orthorhombic Ga1 K2 Li3 Se4 in Ibam, #72
functional: HSE06
cell volume: 968.8 Å³
number of atoms in the cell: 40

Au3Hg in Pmma
functional: r2SCAN
cell volume: 323.0 Å³
number of formula units Z: 4

tetragonal Bi1 Ga1 O3 in P4mm, #99
functional: r2SCAN
cell volume: 64.10 Å³
number of formula units Z: 1

orthorhombic Hf1 Mo1 N3 Ti1 in Imm2, #44
functional: PBE
cell volume (12 atoms): 126.7 Å³

monoclinic N3 V1 Zr2 in C2/m, #12
functional: PBEsol
cell volume (Z = 2): 130.3 Å³

hexagonal Ni5 O8 in P6_3mc, #186
functional: r2SCAN+U
cell volume (Z = 2): 274.6 Å³

orthorhombic Cu1 Nb2 Si2 in Immm, #71
functional: HSE06
cell volume: 144.6 Å³
number of atoms in the cell: 10

orthorhombic carborundum (SiC) in I2_12_12_1, #24
functional: PBEsol
cell volume (16 atoms): 173.4 Å³
volume per atom: 10.84 Å³

orthorhombic Al2 In2 N1 Sb3 in Amm2, #38
functional: PBEsol
cell volume: 438.0 Å³
number of atoms in the cell: 16
volume per atom: 27.37 Å³

orthorhombic Cs1 Pa1 Se5 Th1 in Amm2, #38
functional: r2SCAN+rVV10
cell volume: 550.9 Å³
number of atoms in the cell: 16

chalcopyrite lithium indium ditelluride
functional: PBE
cell volume (16 atoms): 543.0 Å³
volume per atom: 33.94 Å³

cubic As1 Rh1 Sr1 in P2_13, #198
functional: r2SCAN+SOC
cell volume (12 atoms): 278.2 Å³
volume per atom: 23.18 Å³

orthorhombic Li1 Na1 Sc2 Te4 in Cccm, #66
functional: r2SCAN+rVV10
cell volume: 861.1 Å³
number of formula units Z: 4

monoclinic Br1 Cl1 F1 Rb3 in P2_1/m, #11
functional: r2SCAN+rVV10
cell volume: 387.4 Å³
number of atoms in the cell: 12

CaNi3 in R-3m
functional: LDA
cell volume (hexagonal axes, 36 atoms): 478.8 Å³

zincite (zinc monoxide)
functional: CHGNet 0.3.0 (machine-learned potential)
cell volume: 49.60 Å³
number of atoms in the cell: 4

monoclinic Al1 Hg1 S2 in P2_1/c, #14
functional: r2SCAN+rVV10
cell volume: 362.7 Å³
number of formula units Z: 4

B3NPAs in P3m1
functional: r2SCAN
cell volume (Z = 1): 62.91 Å³

VW3Se5Te3 in P3m1
functional: r2SCAN+rVV10
cell volume: 271.1 Å³
number of formula units Z: 1

rhombohedral Al4 In3 Sb7 in R3m, #160
functional: r2SCAN+rVV10+SOC
cell volume (hexagonal axes): 1319 Å³
number of formula units Z: 3

RuAl in R-3m
functional: PET-OMat-S (machine-learned potential)
cell volume (hexagonal axes): 85.15 Å³
number of atoms in the cell: 6

orthorhombic Cd4 Mg2 Se1 Te5 in Pmm2, #25
functional: PET-MAD-S 1.6 (machine-learned potential)
cell volume (12 atoms): 403.0 Å³
volume per atom: 33.59 Å³

Na2MnO4 in Fd-3m
functional: r2SCAN+U
cell volume (Z = 8): 682.1 Å³

Cu2O(SeO3) in C2/m
functional: r2SCAN+U
cell volume: 411.6 Å³
number of formula units Z: 4

Tl3BrF2 in P4mm
functional: HSEsol
cell volume: 159.3 Å³
number of atoms in the cell: 6

tetragonal Al2 Ge1 V1 in P4/mmm, #123
functional: PBE
cell volume: 60.44 Å³
number of formula units Z: 1

orthorhombic F1 O4 Pm1 S1 in Pnma, #62
functional: r2SCAN
cell volume (Z = 4): 397.9 Å³
volume per atom: 14.21 Å³

cubic Al1 Ni2 Ta1 in Fm-3m, #225
functional: rVV10
cell volume: 217.4 Å³
number of atoms in the cell: 16

Sr3ZnSi2O8 in C2/c
functional: r2SCAN
cell volume (Z = 4): 719.0 Å³
volume per atom: 12.84 Å³

tetragonal K2 Na2 O1 Se1 in P4mm, #99
functional: TM
cell volume: 132.7 Å³
number of atoms in the cell: 6

hexagonal Mo3 Rb1 Te3 in P6_3/m, #176
functional: r2SCAN+rVV10
cell volume (Z = 2): 386.3 Å³

tetragonal O9 Sn1 Sr3 Ti2 in P4/mmm, #123
functional: r2SCAN
cell volume (15 atoms): 187.3 Å³